TlCu2ZrF8 in C2/m by r²SCAN+U => convex hull distance ΔE_hull 127 meV atom⁻¹, D(E_F) 0.39 per eV per atom, γ_bare 11.0 mJ/(mol K²), calculated density 4.92 g cm⁻³, SOC-corrected formation energy -2.608 eV per atom
non-crystalline Te0.38Se0.31Sb0.19Ge0.12 by r²SCAN+rVV10 (remark: a learned potential made the glass) => phonon contribution to the entropy at room temperature 5.58 k_B per atom, zero-point energy (ZPE) 21.3 meV atom⁻¹
Ti3HfO in Pm-3m by PBEsol+DMFT => Sommerfeld coefficient γ 9.765 mJ/(mol K²)
Zn6Au4Ca in P-6m2 by r²SCAN => convex hull distance ΔE_hull 4 meV atom⁻¹, cohesive energy of the solid 2.60 eV per atom, D(E_F) 0.34 per eV per atom, γ_bare 8.7 mJ/(mol K²), calculated density 10.38 g cm⁻³, SOC-corrected formation energy -0.379 eV per atom
Mo2V3Ti2 in C2/m by PBEsol+DMFT => Sommerfeld coefficient γ 31.304 mJ/(mol K²)
copper titanate (CuTiO3) in P-1 by r²SCAN => constant-volume heat capacity at 50 K 11.0 J/(mol K), constant-volume heat capacity at 100 K 35.0 J/(mol K), constant-volume heat capacity at 200 K 74.0 J/(mol K), constant-volume heat capacity at 298 K 94.5 J/(mol K), constant-volume heat capacity at 600 K 115.5 J/(mol K), constant-volume heat capacity at 1000 K 121.0 J/(mol K)
NiCo3Y2P4 in P-4m2 by r²SCAN => convex hull distance ΔE_hull 22 meV atom⁻¹, cohesive energy of the solid 5.09 eV per atom, D(E_F) 0.32 per eV per atom, γ_bare 7.6 mJ/(mol K²), calculated density 6.44 g cm⁻³
HfPd2Cu in P4/mmm by PET-OMAD-S (machine-learned potential) => min. optical phonon freq. at Γ (imag. as negative) 113.2 cm-1, directionally averaged linear coefficient of thermal expansion (CTE) at room temperature 14.17 10⁻⁶/K, average Grüneisen parameter at room temperature 2.578, Cp (300 K) 99.40 J/(mol K), entropy (298.15 K) 150.84 J/(mol K)
Ir5HfSc4 in P4/mmm by r²SCAN => convex hull distance ΔE_hull 14 meV atom⁻¹, cohesive energy of the solid 6.90 eV per atom, D(E_F) 0.27 per eV per atom, γ_bare 6.4 mJ/(mol K²), calculated density 13.05 g cm⁻³, SOC-corrected formation energy -1.079 eV per atom
Au3K2 in Immm by r²SCAN => convex hull distance ΔE_hull 0.0 meV atom⁻¹, cohesive energy of the solid 2.76 eV per atom, D(E_F) 0.20 per eV per atom, γ_bare 2.40 mJ/(mol K²), calculated density 8.24 g cm⁻³, SOC-corrected formation energy -0.354 eV per atom
GaBa2GeN in P21/m by r²SCAN+rVV10 => phonon contribution to the entropy (T = 50 K) 28.0 J/(mol K), phonon contribution to the entropy (T = 100 K) 75.0 J/(mol K), phonon contribution to the entropy (T = 200 K) 143.0 J/(mol K), phonon contribution to the entropy (T = 298 K) 188.0 J/(mol K), phonon contribution to the entropy (T = 600 K) 271.5 J/(mol K), phonon contribution to the entropy (T = 1000 K) 334.5 J/(mol K)
CuZrY in C2/m by r²SCAN => convex hull distance ΔE_hull 72 meV atom⁻¹, cohesive energy of the solid 4.66 eV per atom, D(E_F) 1.00 per eV per atom, γ_bare 7.05 mJ/(mol K²), calculated density 6.16 g cm⁻³